First-principles data

Compound & Symmetry & Theory & dip position in the reflection spectrum [nm] & dip reflectance [%] \\
\hline
Ba5Al5P & P-6m2, No. 187 & r2SCAN & 520 & 46 \\